Formula & Space group & Case & Theory & Average DOS within approximately ±0.2 eV of the Fermi level [states/eV per atom] \\
\hline
WTa$_4$C$_5$ & I4/mmm & (001) facet, 11.0-Å-thick slab & MS0 & 0.336 \\